Computed values

At the DFT (PBEsol) level, Y4Sn2N (yttrium tin nitride) in I4/mmm, tetragonal shows a B0 of 79 GPa. According to r2SCAN+rVV10, La6GeSe2S3 in C2/m has a B0 of 77 GPa. According to MACE-MPA-0 (machine-learned potential), HfW2TaC4 (hafnium tungsten tantalum carbide) in C2/m, monoclinic has a B0 of 344 GPa. At the r2SCAN+U level, CdMn7O12 (cadmium manganese oxide) in Im-3, cubic shows a B0 of 204 GPa. At the DFT (r2SCAN) level, intermetallic TiCuGa2 in P4/mmm, tetragonal shows a B0 of 131 GPa. According to DFT (r2SCAN), Y2Ni15Zn2 in R-3m has a B0 of 168 GPa. At the r2SCAN+U level, Ca2FeOsO6 (calcium iron osmium oxide) in P21/c, monoclinic shows a B0 of 173 GPa. According to DFT (PBEsol), AuRb5O2Te in P4/mmm, tetragonal has a B0 of 22 GPa. At the DFT (r2SCAN) level, intermetallic Hf2MnPt in P4/mmm, tetragonal shows a B0 of 187 GPa. According to DFT (r2SCAN), intermetallic Lu4FeCd3 in P4/mmm, tetragonal has a B0 of 74 GPa. According to DFT (r2SCAN), Te2SeO7 in Pmn21, orthorhombic has a B0 of 28 GPa. According to DFT (r2SCAN), V6RuSi (vanadium ruthenium silicide) in Pm-3, cubic has a B0 of 223 GPa. At the r2SCAN+rVV10 level, HgAg2GeTe2Se2 in C2, monoclinic shows a B0 of 33 GPa. According to DFT (r2SCAN), Pt2AlO6 (platinum aluminum oxide) in Pnnm, orthorhombic has a B0 of 187 GPa. At the SevenNet-0 (machine-learned potential) level, LaTiAl2O6 (lanthanum titanium aluminum oxide) in P4/mmm, tetragonal shows a B0 of 220 GPa. According to DFT (r2SCAN), Zr2Nb2C3 in C2/m has a B0 of 206 GPa. At the r2SCAN+U level, MnTiO4 (manganese titanium oxide) in I-4m2, tetragonal shows a B0 of 192 GPa. According to DFT (PBEsol), ScBa2TaO6 (scandium barium tantalum oxide) in Amm2, orthorhombic has a B0 of 143 GPa. According to r2SCAN+rVV10, Pr3Au3Sb4 (praseodymium gold antimonide) in I-43d, cubic has a B0 of 85 GPa. At the DFT (r2SCAN) level, Ca3Au4P2 (calcium gold phosphide) in C2/m, monoclinic shows a B0 of 75 GPa. At the DFT (r2SCAN) level, KYZrO4 (potassium yttrium zirconium oxide) in P-421m, tetragonal shows a B0 of 94 GPa. According to DFT (PBEsol), RbAcS2 (rubidium actinium sulfide) in P63/mmc, hexagonal has a B0 of 36 GPa. At the DFT (r2SCAN) level, CaSc3S4 (calcium scandium sulfide) in Cmmm, orthorhombic shows a B0 of 93 GPa. At the DFT (r2SCAN) level, intermetallic TaVW in Imma, orthorhombic shows a B0 of 244 GPa. According to DFT (r2SCAN), intermetallic Pd2CuZn in Fm-3m, cubic has a B0 of 170 GPa. According to r2SCAN+rVV10, Au3Sn2Te2 in C2/m has a B0 of 52 GPa. At the r2SCAN+U level, TiO (titanium oxide) in P1, triclinic shows a B0 of 156 GPa. At the DFT (r2SCAN) level, intermetallic Zr3RuRh2Ga3 in P-62m, hexagonal shows a B0 of 165 GPa. According to r2SCAN+rVV10, C7H8N2O4 in P-1, triclinic has a B0 of 19 GPa. According to DFT (r2SCAN), Y3PdZn3Si2 in P-62m has a B0 of 92 GPa. At the DFT (r2SCAN) level, BaYMnS4 (barium yttrium manganese sulfide) in P-1, triclinic shows a B0 of 40 GPa. At the r2SCAN+rVV10 level, SbTe2 in Cmce shows a B0 of 42 GPa.